rhombohedral Cu1 Ti1 (space group R-3m, #166)
functional: GGA-PBE
conventional cell volume (hexagonal axes): 88.42 Å³
number of formula units Z: 3